First-principles data

formula, space group, functional, result
TaSiAs, No. 129, r²SCAN+rVV10, cell volume 95.76 Å³; number of atoms in the cell 6
Sr8PtN4, R-3m, r²SCAN+rVV10, "cell volume (hexagonal axes, 39 atoms) 1067 Å³"